orthorhombic PtFe₃ [Pmmm] was studied in r²SCAN, where its mean Bader charge (Fe) equals 0.31 e and its mean Bader charge (Pt) equals -0.94 e.
Within r2SCAN+U shifted to the HSE06 gap, Tl3VF6 [R-3m] is found to have a refractive index at long wavelengths of 1.73, an electronic permittivity of 2.98, a refractive index at 589 nm of 1.75, a birefringence at long wavelengths of 0.016, a birefringence at 589 nm of 0.018 and a Abbe number of 39.
Within r2SCAN+rVV10, monoclinic Th₂CeCa₃As₆ [C2/m] is found to have a formation energy of -1.6 eV per atom.
tetragonal ZnAg₂GeSe₄ [I4̄] was studied in PET-OMAD-S+D3(BJ) (machine-learned potential), where its volume equals 23 Å³ per atom.
tetragonal Cu₃Rh [I4/mmm] (+1.2% shear, axes [100] and [001]) was studied in GGA-PBEsol, where its density of states within about 0.2 eV of the Fermi level equals 0.702 states/eV per atom, its mean Fermi velocity equals 2.200 10⁵ m/s, its energy relative to the unstrained cell equals 0.555 meV/atom and its shear stress equals 1.179 GPa.
the N-on-Ge or N-on-Si substitutional defect at the interface of SiO₂ on (001) Si₀.₇₅Ge₀.₂₅ (areal density 1.66 × 10¹⁴ cm⁻²) was studied in r²SCAN (remark: another sort of site lies lower; energies inside the oxide are probably several eV too high; a lone dopant may differ; an idealized interface; this method failed its lab check), where its energy relative to the main interface site (in place of Si, in the second atomic layer of Si0.75Ge0.25) equals 0.00 eV, its energy relative to the main interface site (in place of Si, in the first atomic layer of Si0.75Ge0.25) equals 5.67 eV, its energy relative to the main interface site (in place of O, in the interface) equals -0.67 eV, its energy relative to the main interface site (in place of O, in the interior of SiO2) equals 0.40 eV and its energy relative to the main interface site (in place of Si, in the interior of SiO2) equals 11.78 eV.
Within PBEsol+DMFT at 600 K with a fixed double counting, paramagnetic, rhombohedral Ru₄Cr [R3̄m] (double counting: fixed, bands: pbesol, kelvin: 600) is found to have a paramagnet's gap by DMFT of 0.0 eV, a mass enhancement by DMFT of 1.35, an electronic heat capacity coefficient γ by DMFT, per formula unit of 15.8 mJ/(mol K²), a lasting local moment by DMFT of 0.72 μB and an instantaneous local moment by DMFT of 2.29 μB.
Within r²SCAN, L10 AlMn (at T = 600 K) is found to have a cubic forces at classical thermal displacements percent of harmonic of 21, a four phonon percent of heat carrying phonons scattering of 15 and a tunnelling percent of conductivity of 1.